At the r2SCAN level, TiIn3 [I4/mmm] shows a volume per atom of 21 Å³ per atom.
According to PET-OMAD-S (machine-learned potential), GaAlN2 [R3m] has a volume per atom of 11 Å³ per atom.
According to PBE+D3(BJ), a sheet of GaTe [R3m] (2 layers) has a cleavage energy E_cl of 0.3 J/m2.
According to r2SCAN, As1 K3 S4 [I4̄3m, #217] has an ε_∞ (r2SCAN) of 3.58.
At the BEEF-vdW level, La1 P1 Ru1 [Pnma, #62] shows a net magnetic moment μ of 0.0 μB per atom.
According to r2SCAN, Ba1 Mg1 Sn3 [Pnma, #62] has a formation energy of -0.4 eV/atom.
According to LDA, antiperovskite Ca₃NSb (uniaxial ε_[001] = +1.6%, ε_⊥ = 0) (remark: doubtful: the gap is so narrow that the bands may be inverted) has an electron band mass of 0.11 m0.
According to r²SCAN+rVV10 fit to orders, CsVBr3 [P63/mmc] has a θ_CW (fit to energies of magnetic configurations) of -558 K.
At the r²SCAN+rVV10 level, TiTaO4I [Pmm2] shows a volume per atom of 16 Å³ per atom.
According to isotropic Eliashberg theory in PBEsol, Ca3 Zn1 [Cmcm, #63] has an isotropic Migdal–Eliashberg critical temperature of 0.0 K.
At the r2SCAN level, Ba3 Fe1 O7 Rh1 [I4mm, #107] shows a formation energy of -2.2 eV/atom.
According to r2SCAN, SrGd2Se4 [Fd-3m] has a ρ_calc of 5.16 g/cm³, an energy above the lowest-energy combination of other phases of 80 meV/atom and a cohesion energy of 5.00 eV/atom.